First-principles data

Cs2Au6Br (P-3), wavelength: 633, thickness: 10
functional: r2SCAN meta-GGA
a* (redness/greenness): 1
CIELAB b*: 8
chroma C*: 8
solar absorptance of a flat surface: 44 %
visible light transmission (VLT) at 10 nm film thickness: 71 %
width of the energy window where the principal components of Re ε differ in sign: 1.68 eV